Simulation summary

Compound	Space group	Functional	Result
Mg7S3Te4	Imm2, orthorhombic	r2SCAN meta-GGA	unit-cell volume 797.0 Å³; number of atoms in the cell 28
CaCuSn	P4/nmm	r2SCAN meta-GGA	unit-cell volume (Z = 2) 139.2 Å³
ZrTiSn4	F222, orthorhombic	r²SCAN+rVV10	unit-cell volume 519.4 Å³; number of formula units Z 4
Ti3ZnN	P63/mmc, hexagonal	r2SCAN meta-GGA	unit-cell volume 136.4 Å³; number of atoms in the cell 10; volume per atom 13.64 Å³